Mo2O2(PO4)(P2O7) (#2) by r2SCAN+U -> elastic stiffness constant C24 8.5 GPa, elastic stiffness constant C25 -0.3 GPa, elastic stiffness constant C26 1.2 GPa, elastic stiffness constant C34 6.3 GPa, elastic stiffness constant C35 11.1 GPa, elastic stiffness constant C36 -11.8 GPa
PdAuSn8 (#21), 1 + 1 superlattice by PET-MAD-S 1.6 (machine-learned potential) -> G_Hill 18.97 GPa, Hill-averaged Young's modulus 50.95 GPa, highest zone-center phonon frequency of the computed cell 141.3 cm-1, VRH Poisson's ratio 0.343, aggregate compressional wave velocity VP 3.082 km/s, transverse elastic wave velocity in the polycrystal 1.506 km/s
BaRuIn2Ga (#123) by r2SCAN -> electric field gradient Vzz at Ba -0.76 ×10²¹ V/m², η of the EFG at Ba 0.00, Ba quadrupolar coupling constant CQ (absolute value) 4.34 MHz, highest Ba NQR frequency 2.17 MHz, electric field gradient Vzz at Ru -0.43 ×10²¹ V/m², η of the EFG at Ru 0.00
Ra2HfS4 (#139) by r2SCAN+rVV10 -> formation enthalpy -2.21 eV atom⁻¹
Dy4RhCd (#216) by r2SCAN -> shear modulus μ 29.3 GPa, Young's modulus 76.1 GPa, Poisson's ratio σ 0.30, ρ 9.32 g/cm³, modulus of hydrostatic compression 63.5 GPa, universal anisotropic index 0.00
Ba4SrO5 (#87), vanadium dopant on a Sr site by r2SCAN with HSE06 band edges (remark: further charges may be stable) -> transition level ε(+3/+2) measured from the VBM 1.26 eV, transition level ε(+3/+2) measured down from the CBM 2.23 eV, transition level ε(+2/+1) measured from the VBM 3.32 eV, transition level ε(+2/+1) measured down from the CBM 0.17 eV
CaZn2(O2)(PO4)2 (C2/c) by r2SCAN -> rms displacement u_rms of Ca along [100] at T = 298 K 0.112 Å, r.m.s. amplitude of vibration of calcium parallel to the b axis at 298 K 0.107 Å, √⟨u_c²⟩ of Ca at 298 K 0.095 Å, rms displacement u_rms of Zn along [100] at T = 298 K 0.113 Å, r.m.s. amplitude of vibration of zinc parallel to the b axis at 298 K 0.110 Å, √⟨u_c²⟩ of Zn at 298 K 0.093 Å
C26H27NO4 (#1) by r2SCAN+rVV10 -> formation energy relative to the convex hull 193 meV per atom, cohesive energy of the solid 4.97 eV atom⁻¹, ρ 1.32 g/cm³
BeSiN2 (R3m) by r2SCAN -> bulk modulus B 224 GPa
Lu5TiPt6 (Amm2) by r2SCAN -> magnetization M 0.00 μB/atom
TiAu4 (#139) by r2SCAN (remark: doubtful: it relaxed to a cell whose proportions differ from the given one's by over 8%) -> formation enthalpy -0.13 eV atom⁻¹
Ba4Sr3Y5Al3SiO18N2 (#6) by r2SCAN -> ρ 5.58 g/cm³, energy relative to competing phases 60 meV per atom, cohesive energy of the solid 6.23 eV atom⁻¹